Calculated properties

Crystal & Space group & Case & Method & Remark & Result & measured \\
\hline
cubic TiIr2Al & Fm-3m & same cell size and shape as TiCo2Al & rVV10 & - & lowest optical phonon at the zone centre (negative if imaginary) 145.3 cm⁻¹ & - \\
trigonal ZrV5O3 & P31m & - & DFT (r2SCAN) & - & lowest optical phonon at the zone centre (negative if imaginary) 49.60 cm⁻¹ & - \\
tetragonal VPdNi2Ge2 & P4mm & - & DFT (r2SCAN) & - & lowest optical phonon at the zone centre (negative if imaginary) 97.04 cm⁻¹ & - \\
coloradoite (HgTe) & - & +2.4% (001) biaxial strain & Stillinger-Weber (force field) & - & lowest optical phonon at the zone centre (negative if imaginary) 166.8 cm⁻¹ & - \\
hexagonal CaRu3SnGe & P-6m2 & - & PET-OMat-S (machine-learned potential) & - & lowest optical phonon at the zone centre (negative if imaginary) -96.68 cm⁻¹ & - \\
monoclinic wolframite-type CuWO4 & P2/c & +2% biaxial strain in the (010) plane & DFT (PBEsol) & not the ground state & lowest optical phonon at the zone centre (negative if imaginary) 90.05 cm⁻¹ & - \\
rhombohedral MgLu2IrO6 & R-3 & - & SevenNet-l3i5 (machine-learned potential) & - & lowest optical phonon at the zone centre (negative if imaginary) 100.7 cm⁻¹ & - \\
tetragonal SrPtGe3 & I4mm & +2.4% strain applied along the [001] axis & DFT (r2SCAN) & - & lowest optical phonon at the zone centre (negative if imaginary) 92.06 cm⁻¹ & - \\
tetragonal Hf2CuIn & P4/mmm & - & PET-OMat-S (machine-learned potential) & - & lowest optical phonon at the zone centre (negative if imaginary) 72.84 cm⁻¹ & - \\
tetragonal Y2O2ClBr & P4mm & - & DFT (PBEsol) & - & lowest optical phonon at the zone centre (negative if imaginary) 81.83 cm⁻¹; mean electronic relative permittivity 4.364; long-wavelength refractive index (mean over directions) 2.089; birefringence (extraordinary less ordinary index) -0.109 & - \\
tetragonal MnNiCu & I4mm & - & DFT (r2SCAN) & - & lowest optical phonon at the zone centre (negative if imaginary) 214.2 cm⁻¹ & - \\
tilasite (CaMgAsO4F) & - & at 12 GPa & DFT (r2SCAN) & - & lowest optical phonon at the zone centre (negative if imaginary) 62.58 cm⁻¹; mean electronic relative permittivity 2.898; long-wavelength refractive index (mean over directions) 1.702 & CaMgAsO4F (tilasite, C2/c) at ambient pressure: refractive index 1.66 (single crystal, at 589 nm, single listed index) \\
tetragonal Ag3Al5 & P4mm & - & PET-OMat-S (machine-learned potential) & - & lowest optical phonon at the zone centre (negative if imaginary) 39.52 cm⁻¹ & - \\
monoclinic Cd2HfO4 & C2/m & +2.25% (001) biaxial strain & PET-MAD-S 1.6 (machine-learned potential) & - & lowest optical phonon at the zone centre (negative if imaginary) 56.92 cm⁻¹ & - \\
RbSnP & R3m & - & DFT (PBEsol) & - & lowest optical phonon at the zone centre (negative if imaginary) 73.40 cm⁻¹ & - \\
tetragonal Na2MgTiSe4 & I-4 & at 1 GPa & hybrid DFT (HSE06) & - & lowest optical phonon at the zone centre (negative if imaginary) 48.75 cm⁻¹ & - \\
orthorhombic Sc3InN4 & Cmmm & - & DFT (r2SCAN) & - & lowest optical phonon at the zone centre (negative if imaginary) 139.7 cm⁻¹; mean lattice thermal conductivity at 300 K 16.02 W/(m K); mean lattice thermal conductivity at 300 K with a single isotope of each element 16.03 W/(m K) & - \\
Rb2SnZn2Te4 & C2/m & - & hybrid DFT (HSE06) & - & lowest optical phonon at the zone centre (negative if imaginary) 39.78 cm⁻¹ & - \\
antiperovskite Co3InN & - & - & BEEF-vdW & - & lowest optical phonon at the zone centre (negative if imaginary) 153.4 cm⁻¹ & - \\
orthorhombic RuSi & Immm & - & HISS & - & lowest optical phonon at the zone centre (negative if imaginary) 202.4 cm⁻¹ & - \\
tetragonal HfRu2B2 & I4/mmm & - & BEEF-vdW & - & lowest optical phonon at the zone centre (negative if imaginary) 118.3 cm⁻¹ & - \\
hexagonal BaGe5 & P6/mmm & - & MACE-MPA-0 (machine-learned potential) & - & lowest optical phonon at the zone centre (negative if imaginary) 45.95 cm⁻¹ & - \\
hexagonal Mo4InB2P & P-6m2 & - & DFT (PBEsol) & - & lowest optical phonon at the zone centre (negative if imaginary) 78.07 cm⁻¹; resistivity from phonons at 300 K (in the basal plane) 21.01 μΩ cm; resistivity from phonons at 300 K (along c) 100.1 μΩ cm; electron-phonon coupling constant λ 0.560; electrons' mean free path at 300 K 4.633 nm & - \\
KNaMg2Bi2 & P4mm & - & PET-OMat-S (machine-learned potential) & - & lowest optical phonon at the zone centre (negative if imaginary) 49.18 cm⁻¹ & - \\